[HSE06+D3] Na1 O4 V2 (space group C2/c, #15): spin moment of vanadium = 1.15 μ_B